Calculated properties

## perovskite BaSnO3, holes
HSE06+SOC results
Seebeck coefficient at 300 K and a carrier concentration of 1e+18 cm⁻³: 729 μV K⁻¹
Seebeck coefficient at 300 K and a carrier concentration of 1e+19 cm⁻³: 531 μV K⁻¹
Seebeck coefficient at 300 K and a carrier concentration of 1e+20 cm⁻³: 335 μV K⁻¹
Seebeck coefficient at 300 K and a carrier concentration of 1e+21 cm⁻³: 151 μV K⁻¹

## scheelite-type YVO4 (#88)
r²SCAN results
VB1–VB2 splitting: 0.00 eV

## Ca2ZnO3 (#71), holes
HSE06+SOC results
Seebeck coefficient at 600 K and a carrier concentration of 1e+18 cm⁻³: 840 μV K⁻¹
Seebeck coefficient at 600 K and a carrier concentration of 1e+19 cm⁻³: 641 μV K⁻¹
Seebeck coefficient at 600 K and a carrier concentration of 1e+20 cm⁻³: 443 μV K⁻¹
Seebeck coefficient at 600 K and a carrier concentration of 1e+21 cm⁻³: 246 μV K⁻¹

## Li2CdGe (#225)
r²SCAN results
cadmium 4d density of states at the Fermi energy per eV per cadmium atom: 0.015
germanium 4s density of states at the Fermi energy per eV per germanium atom: 0.029
germanium 4p density of states at the Fermi energy per eV per germanium atom: 0.92